First-principles data

nitrogen monosulfide (P2_1/c) / vdW-DF2 / unit cell volume 142.5 Å³ / number of formula units Z 4
SiSn (F-43m) / DFT-LDA / unit cell volume (8 atoms) 213.6 Å³
Mg2PbSe2S (Cmc2_1) / DFT (PBEsol) / unit cell volume 671.1 Å³ / number of formula units Z 4 / volume per atom 27.96 Å³
SrCaAlTaO6 (Pc) / r2SCAN meta-GGA / unit cell volume 229.2 Å³ / number of formula units Z 2
RuIn3 (P4_2/mnm) / DFT (PBEsol) / unit cell volume (Z = 4) 352.8 Å³
CuZr2N3 (R-3m) / r2SCANh / unit cell volume (hexagonal axes, Z = 3) 237.1 Å³ / volume per atom 13.17 Å³
VMo2B2 (P4/mbm) / SCAN / unit cell volume (10 atoms) 107.6 Å³
Ti5NiSb2 (I4/mcm) / r2SCAN meta-GGA / unit cell volume (Z = 4) 552.3 Å³